- hexagonal Bi2 Ga1 Hf3 Zr3 (P6̄2m): r²SCAN volume of the unit cell 200.6 Å³, number of formula units Z 1
- monoclinic O6 Ti1 W1 Zn1 (Cm): PET-OMat-S+D3(BJ) (machine-learned potential) unit cell volume (18 atoms) 215.9 Å³
- hexagonal Co1 Fe3 In3 O12 Sn1 (P6₃mc): HSE unit cell volume 471.6 Å³, number of formula units Z 2
- rhombohedral Bi1 Cl6 In1 Rb2 (R3): MACE-MPA-0 (machine-learned potential) unit cell volume (hexagonal axes, 30 atoms) 1122 Å³
- orthorhombic Ca1 O6 Sn1 Ti2 (Amm2): r²SCAN unit cell volume (Z = 2) 257.0 Å³
- UAmS3 (Pnma): r²SCAN volume of the unit cell 460.8 Å³, number of formula units Z 4
- hexagonal Nb1 Sn1 (P6₃/mmc): r²SCAN unit-cell volume (Z = 2) 92.40 Å³
- rhombohedral Al1 C1 O1 Sc1 (R3̄m): GGA-PBEsol conventional cell volume (hexagonal axes, Z = 6) 275.8 Å³, volume per atom 11.49 Å³
- cubic Ni3 W1 (Pm3̄n): MS1 volume of the unit cell 93.31 Å³, number of atoms in the cell 8
- orthorhombic Cr2 Ge1 Mn1 (Ama2): r²SCAN unit cell volume 218.1 Å³, number of formula units Z 4
- orthorhombic Cl1 Ga1 S4 Zn3 (Cmc2₁): r²SCAN+rVV10 unit-cell volume 754.6 Å³, number of formula units Z 4
- Cu2GeSSe2 (Cmc21): r²SCAN conventional cell volume (Z = 4) 489.5 Å³
- NbCrC (P4/nmm): SevenNet-l3i5 (machine-learned potential) volume of the conventional unit cell 71.53 Å³, number of atoms in the cell 6
- triclinic Au1 In1 Se2 (P1): PET-OMAD-S (machine-learned potential) unit cell volume (Z = 2) 204.9 Å³
- zinc-blende magnesium monosulfide: HSE06+D3 conventional cell volume 175.0 Å³, number of atoms in the cell 8, volume per atom 21.87 Å³
- tetragonal vanadium digermanide (VGe₂) (I4/mmm): r²SCAN cell volume (Z = 2) 86.85 Å³